FePt9In2 (space group P4/mmm)
functional: r2SCAN
cell volume V (12 atoms): 188.2 Å³

ZnCdTe2 (space group P-4m2)
functional: PET-OMat-S+D3(BJ) (machine-learned potential)
unit cell volume (4 atoms): 125.2 Å³

MnMgSe2 (space group R3m)
functional: MACE-MPA-0 (machine-learned potential)
remark: not the ground state
volume of the conventional unit cell (hexagonal axes, 12 atoms): 321.2 Å³
volume per atom: 26.77 Å³

Ba5As2P (space group Ama2)
functional: r2SCAN
conventional cell volume (32 atoms): 1191 Å³

SbB7N8 (space group P-6m2)
functional: PBE+D3(BJ)
cell volume: 171.3 Å³
number of formula units Z: 1
volume per atom: 10.70 Å³

Sc5Ni4Ge4Si2 (space group Immm)
functional: r2SCAN
unit cell volume (30 atoms): 475.2 Å³
volume per atom: 15.84 Å³

Sc2Ga2Al3N7 (space group Cm)
functional: PBEsol
volume of the unit cell: 267.2 Å³
number of atoms in the cell: 28

CSiO4 (space group P-3m1)
functional: r2SCAN
cell volume V (Z = 2): 163.3 Å³

Na6GeTe (space group P-6m2)
functional: PBE
unit cell volume: 237.7 Å³
number of formula units Z: 1

triclinic disilver dimolybdate
functional: PBE0
remark: it relaxed far from the starting structure
unit cell volume (22 atoms): 313.9 Å³
volume per atom: 14.27 Å³

α-ThSi2-type LaSi2 (space group I41/amd)
functional: AM05
conventional cell volume: 251.2 Å³
number of formula units Z: 4

BaNiGa3 (space group I4mm)
functional: r2SCAN
unit cell volume: 207.0 Å³
number of formula units Z: 2

Ta3VFe4P4 (space group Pm)
functional: PBEsol
unit cell volume (Z = 1): 145.8 Å³
volume per atom: 12.15 Å³

CaRh2Sn4 (space group Pnma)
functional: r2SCAN
unit cell volume (28 atoms): 590.8 Å³
volume per atom: 21.10 Å³

Ti2VSiP5 (space group P3m1)
functional: r2SCAN+rVV10
unit cell volume (9 atoms): 149.6 Å³

La2PI2 (space group P-3m1)
functional: r2SCAN+rVV10
unit cell volume: 176.5 Å³
number of formula units Z: 1

Sc2HfGeSe6 (space group C2/m)
functional: r2SCAN
cell volume V (20 atoms): 500.6 Å³

TaWIrPt5 (space group Amm2)
functional: PBEsol
cell volume V (Z = 2): 241.6 Å³

Tl2PtF6 (space group P-3m1)
functional: r2SCAN
unit cell volume (9 atoms): 146.6 Å³
volume per atom: 16.29 Å³

Pb3WS6 (space group Fm-3m)
functional: PBE
volume of the unit cell: 1054 Å³
number of atoms in the cell: 40

Mn2Au4ZnAl (space group P4/mmm)
functional: PBE
cell volume V (Z = 1): 130.5 Å³

Nb7W5 (space group Cmmm)
functional: PET-OMat-S (machine-learned potential)
unit cell volume (24 atoms): 415.2 Å³
volume per atom: 17.30 Å³

SiP (space group Pnnm)
functional: r2SCAN
volume of the unit cell: 164.2 Å³
number of atoms in the cell: 8
volume per atom: 20.52 Å³

CaCd2S3 (space group C2/m)
functional: HSE12
unit-cell volume (Z = 4): 507.3 Å³

Co3Sc2F15 (space group C2/m)
functional: PBEsol
unit cell volume: 1202 Å³
number of atoms in the cell: 80
volume per atom: 15.02 Å³

eta-AuSn4 (space group Ccce)
functional: AM05
unit cell volume: 506.3 Å³
number of formula units Z: 4

wurtzite indium monoarsenide
functional: LDA
unit cell volume (Z = 2): 109.9 Å³
volume per atom: 27.48 Å³

NaCl-type indium(II) selenide
functional: PET-MAD-S 1.6 (machine-learned potential)
volume of the unit cell: 202.0 Å³
number of formula units Z: 4
volume per atom: 25.25 Å³

BaCdSn (space group P63/mmc)
functional: r2SCAN
volume of the conventional unit cell (Z = 2): 206.7 Å³

BaV2F12 (space group C2)
functional: r2SCAN+rVV10
unit-cell volume: 420.0 Å³
number of formula units Z: 2

LuB4 (lutetium tetraboride) (space group P4/mbm)
functional: LDA
unit cell volume: 188.1 Å³
number of atoms in the cell: 20
volume per atom: 9.403 Å³

Al2Ga2Sb3Bi (space group Pmm2)
functional: PBEsol
volume of the conventional unit cell (8 atoms): 237.0 Å³
volume per atom: 29.63 Å³